DFT results

- Ca1 Ga2 Pt2 (P4/nmm): r2SCAN meta-GGA theoretical band gap Eg 0.00 eV
- NbSi2 on top of SiGe(001): r2SCAN meta-GGA interfacial energy σ 1.56 J m⁻²
- (2 1 1) Cr1 N1 surface (Immm), N-terminated, with Cr beneath, from the bulk band edges: HSE06 hybrid DFT VBM depth below vacuum 5.44 eV
- Cr2 In1 Mn1 O6 (P1), calculated at 300 K: r2SCAN+U single-grain lattice thermal conductivity κl (a axis, 100 nm grain) 5.9 W m⁻¹ K⁻¹, lattice thermal conductivity along the b axis within a single 100 nm grain 5.7 W m⁻¹ K⁻¹, lattice thermal conductivity along the c axis within a single 100 nm grain 5.9 W m⁻¹ K⁻¹